DFT results

Within r²SCAN+rVV10, Mn3Si2Te6 in P-31c is found to have an energy above hull (E_hull) of 3 meV per atom, an atomisation energy per atom of 3.54 eV atom⁻¹, a mass per unit volume of 5.44 g cm⁻³ and a formation energy per atom including spin-orbit coupling of -0.343 eV atom⁻¹.
Within HSE, a substitutionally disordered alloy of ScVₓP₁₋ₓO₄ (x = 0.25) in I4₁/amd, No. 141 is found to have a computed fundamental gap including spin–orbit effects of 4.83 eV.
TlGa₂₅SbAs₂₅ in P1, No. 1 was studied in r²SCANh, where its V/N equals 23 A^3/atom.
Within r²SCAN+rVV10, Cs₂InI₅ in I4mm, No. 107 is found to have a VB1–VB2 splitting of 0.03 eV.
La₂N₂Se in C2/c, No. 15 was studied in r²SCAN, where its G-modulus equals 50.7 GPa, its Young's modulus (Y) equals 127 GPa, its Poisson coefficient equals 0.25, its mass per unit volume equals 6.35 g cm⁻³, its incompressibility K equals 83.2 GPa and its universal elastic anisotropy (A_U) equals 0.34.
C₁₈H₁₂AuS₁₂ in P-1, No. 2 was studied in r²SCAN+rVV10, where its barycentre of the filled part of the S 3p band referenced to the Fermi energy equals -5.05 eV.
SrAu2Zn6 in P4/mmm was studied in r²SCAN, where its unscreened Drude plasma energy equals 7.08 eV, its minimum unscreened plasma energy over polarizations equals 5.42 eV, its energy of the lowest plasmon mode equals 10.30 eV, its plasmonic quality factor −ε_1/ε_2 at 633 nm equals 0.43, its solar absorptance of an opaque sample equals 23 % and its T_vis of a 10 nm film equals 15 %.
A (10-1) slab of C₆H₁₂Ga₄O₁₈P₆ in P-1, No. 2 (terminated by half a layer of O, with half a layer of H, half a layer of H, half a layer of O and CO beneath, from the bulk band edges) was studied in r²SCAN+rVV10, where its surface electron affinity (EA) equals 3.5 eV.
Within r²SCAN shifted to the HSE06 gap, PbHfS₃ in Pnma, No. 62 is found to have a computed energy difference ΔE (absorption onset minus band gap) of 0.46 eV, a direct absorption onset at α = 10 μm⁻¹ of 3.00 eV, a direct absorption coefficient at 589 nm of 0.00 per μm and an ideal solar cell efficiency for a 0.5 μm thick absorber with direct absorption only of 10.9 %.
WPd₅Ag₂ in I4/mmm, No. 139 was studied in r²SCAN, where its V/N equals 15 A^3/atom.
Within PBE0, Sc substituting for Ge in ZrGeO4 in I41/a (1 in 8) is found to have a total spin moment m_s of the cell of 1 μ_B.
Free holes in MgZn₂O₃ in Imm2, No. 44 was studied in HSE06+SOC, where its thermoelectric power at room temperature and a carrier density of 1e+18 cm⁻³ equals 619 uV/K, its thermoelectric power at room temperature and a carrier density of 1e+19 cm⁻³ equals 422 uV/K, its thermoelectric power at room temperature and a carrier density of 1e+20 cm⁻³ equals 237 uV/K and its thermoelectric power at room temperature and a carrier density of 1e+21 cm⁻³ equals 110 uV/K.
Within GGA-PBEsol, Ni5Al in Cmmm (remark: without LO-TO splitting) is found to have a highest-frequency Γ mode without LO–TO splitting of 343 cm^-1.
Within r²SCAN, RbZn4As2P in P4/mmm is found to have a r²SCAN energy gap without spin-orbit interaction of 0.16 eV.
Ba₂AgO₃ in Cmcm, No. 63 was studied in HSE, where its computed energy band gap equals 2.0 eV.
Nb₄C₂BiS in P-6m2, No. 187 was studied in r²SCAN, where its average QTAIM charge of Nb equals 1.43 e, its average QTAIM charge of C equals -1.88 e, its average QTAIM charge of Bi equals -0.67 e and its average QTAIM charge of S equals -1.27 e.